Simulation summary

We ran rSCAN on a nanosheet of MoSeTe (remark: doubtful) and found that its IP is 5.0 eV.